{"compound": "FeTi3Sn2(PO4)6", "space_group": "P1", "system": "119Sn Mössbauer spectrum", "method": "r²SCAN", "average Mössbauer isomer shift (IS) referenced to CaSnO₃ or SnO₂ [mm/s]": 3.72}
{"compound": "BaGaSn2", "space_group": "P21/m", "system": "119Sn Mössbauer spectrum", "method": "r²SCAN", "average Mössbauer isomer shift (IS) referenced to CaSnO₃ or SnO₂ [mm/s]": 2.26}
{"compound": "Ag2In4Sn", "space_group": "Cm", "system": "119Sn Mössbauer spectrum", "method": "r²SCAN", "average Mössbauer isomer shift (IS) referenced to CaSnO₃ or SnO₂ [mm/s]": 2.46}
{"compound": "Sr₂MnPt₄Sn₃", "space_group": "P4̄m2", "system": "Mössbauer hyperfine parameters of 119Sn", "method": "r²SCAN", "average Mössbauer isomer shift (IS) referenced to CaSnO₃ or SnO₂ [mm/s]": 1.64}